Computed values

Compound & Space group & Case & Theory & Remark & Surface energy [J/m2] \\
\hline
ZrBi & P63/mmc & (10-10) surface & r2SCAN & perhaps lowered by a distortion & 0.79 \\